First-principles data

Within PBEsol, triclinic MgCd4Te2Se3 [P1, no. 1] is found to have a cell volume V of 301.0 Å³ and a number of formula units Z of 1.

trigonal TlGa2Al3As6 [P3m1, no. 156] was studied in r2SCAN+SOC, where its unit cell volume (12 atoms) equals 287.3 Å³.

Within r2SCAN+U, trigonal CeNiUO6 [P-31c, no. 163] is found to have a unit cell volume of 243.7 Å³ and a number of atoms in the cell of 18.

NbAl [P63/mmc] was studied in PET-OMAD-S (machine-learned potential), where its cell volume equals 67.16 Å³ and its number of atoms in the cell equals 4.

CaSbS2F [P4/nmm] was studied in vdW-DF3-opt2, where its unit cell volume (Z = 2) equals 202.7 Å³ and its volume per atom equals 20.27 Å³.

tetragonal W2Co3Al [P4/mmm, no. 123] was studied in PET-OMat-S (machine-learned potential), where its unit-cell volume equals 75.73 Å³ and its number of formula units Z equals 1.

rhombohedral LiCu3S8 [R-3, no. 148] was studied in r2SCAN, where its cell volume (hexagonal axes) equals 591.5 Å³ and its number of formula units Z equals 3.

Within PBE, trigonal ZrGeTe [P-3m1, no. 164] is found to have a volume of the conventional unit cell (Z = 2) of 158.1 Å³.